First-principles data

r2SCAN predicts that Se0.53Te0.4Ge0.07 glass has a static dielectric constant ε0 of 19.534. r2SCAN+rVV10 with HSE06 band edges predicts that the WSe2/MoTe2 vdW heterojunction (remark: this method failed a lab check: barrier for holes) has a valence-band edge of the bottom layer above that of the top layer of 0.123 eV. r2SCAN with HSE06 band edges predicts that Mo on Zr's site in ZrO2 (P42/nmc) has an unpaired electron number in the q = +2 state of 0.00, an unpaired electron number in the q = +1 state of 1, an unpaired electron number in the q = 0 state of 2, an unpaired electron number in the q = -1 state of 1 and an unpaired electron number in the q = -2 state of 0.00. r2SCAN+rVV10 predicts that BaIr (R-3m) has a Ba local moment of 0.04 μ_B and an Ir local moment of 0.51 μ_B. r2SCAN+U+rVV10 gives K2TlVCl6 (P-1, triclinic) a largest sphere-integrated spin magnetisation of 1.75 μ_B. r2SCAN + SOC gives Li14P2O3N6 (P-3, trigonal) a SOC-induced valence-band spin splitting of 0.00 meV, an α (VB spin splitting) of 0.00 eV Å, a spin splitting of the conduction band of 0.00 meV and a spin-splitting coefficient αCB of 0.00 eV Å. r2SCAN shifted to the HSE06 gap predicts that LaPdF6 (Fm-3m, cubic) has a zero-frequency electronic refractive index of 1.56, an electronic part of the relative permittivity (εel) of 2.45, a refractive index at 589 nm of 1.67, a threshold energy for direct absorption of 1 per micrometer of 2.37 eV, a calculated energy difference ΔE (absorption onset minus band gap) of 0.27 eV and a threshold energy for direct absorption of 10 per micrometer of 2.55 eV. r2SCAN+rVV10 predicts that cubic LaMg2(100)/orthorhombic Zr3AlN(001) has a W_sep of 2.22 J/m2, a d_min (film–substrate) of 2.18 angstrom and a Φ(film) − Φ(substrate) of -0.38 eV. r2SCAN and r2SCAN+rVV10 predicts that Li(NH3)B3H8 (Cc, monoclinic) has an electronic part of the relative permittivity (εel) of 2.37, an index of refraction of 1.54, an optical birefringence of 0.018, a below-bandgap Fresnel reflectance of 0.045, an electronic polarizability αe of 10.1 Å³ per formula unit and a highest polar longitudinal optical phonon frequency of 3555 1/cm. r2SCAN gives Ti(PO4)F (C2/c) an ε(0) of 16. r2SCAN+rVV10 gives MoSi2-type Ti2Pd (I4/mmm) an electronic density of states near the Fermi level (within about 0.2 eV) of 0.578 states/eV per atom and a mean Fermi velocity ⟨vF⟩ of 4.475 10⁵ m/s. r2SCAN+rVV10 with HSE06 band edges gives an interstitial hydrogen atom in SrCuSb (P63/mmc, hexagonal) (in the growth that favours it most) a defect formation energy at the valence band maximum (q = 0) of 0.55 eV and a defect formation energy at the valence band maximum (q = -1) of 0.56 eV.